With r2SCAN+rVV10, we obtain for TiCCl4F4 (space group P-1) a lattice energy (E_latt) of 138.2 kJ/mol.
With r2SCAN+D4, we obtain for C5H10PN (space group P1) a lattice energy (E_latt) of 67.9 kJ/mol and a lattice energy E_latt excluding the dispersion term of 33.1 kJ/mol.